At the DFT (PBEsol) level, TaRhIr2 [P4/mmm] shows a volume of the conventional unit cell of 58.06 Å³ and a number of atoms in the cell of 4.

At the r2SCAN meta-GGA level, monoclinic PbAc2MgO6 [No. 14] shows a conventional cell volume of 286.0 Å³ and a number of formula units Z of 2.

According to DFT (PBE), B2 CdAg has a volume of the conventional unit cell of 38.81 Å³, a number of formula units Z of 1 and a volume per atom of 19.41 Å³.

At the r2SCAN meta-GGA level, Sm3InC [Pm-3m] shows a unit cell volume of 128.5 Å³, a number of formula units Z of 1 and a volume per atom of 25.70 Å³.

According to r2SCAN meta-GGA, Fe5Co6Si [Immm] has a cell volume of 271.4 Å³ and a number of atoms in the cell of 24.

According to MACE-MPA-0 (machine-learned potential), monoclinic ordered Al0.5Ga0.5As [No. 8] has a cell volume V of 564.3 Å³ and a number of atoms in the cell of 24.

According to r2SCAN meta-GGA, Be2AlB2 [P63/mmc] has a unit-cell volume (Z = 2) of 90.20 Å³ and a volume per atom of 9.020 Å³.

At the r2SCAN meta-GGA level, orthorhombic La3YBiSb3 [No. 38] shows a conventional cell volume of 549.3 Å³, a number of formula units Z of 2 and a volume per atom of 34.33 Å³.

According to MACE-MPA-0 (machine-learned potential), rhombohedral LaAuO2 [No. 166] has a volume of the unit cell (hexagonal axes, 12 atoms) of 235.3 Å³.

According to SevenNet-l3i5 (machine-learned potential), hexagonal ThTlInF6 [No. 174] has a unit cell volume of 162.5 Å³ and a number of atoms in the cell of 9.

At the optB88-vdW level, CdHg4SeS2Te2 [Cm] shows a unit cell volume of 621.4 Å³ and a number of atoms in the cell of 20.

At the DFT (PBEsol) level, orthorhombic Ti3Sn [No. 63] shows a unit cell volume of 277.7 Å³ and a number of atoms in the cell of 16.

At the r2SCAN meta-GGA level, rhombohedral Mg2ZnN2 [No. 166] shows a unit cell volume (hexagonal axes, Z = 3) of 206.0 Å³ and a volume per atom of 13.73 Å³.

According to rSCAN, PbAl2ZrO6 [I-42m] has a cell volume V (Z = 2) of 206.8 Å³.

At the vdW-DF-cx level, AlB2-type HfB2 [P6/mmm] shows a volume of the unit cell (3 atoms) of 29.52 Å³.

According to PBE+U, monoclinic TaSbO5 [No. 12] has a unit-cell volume (28 atoms) of 404.3 Å³.